Q: What does r2SCAN meta-GGA give for Al4Ag2Ca3 (C2/m)?
A: The ΔH_f is -0.32 eV/atom.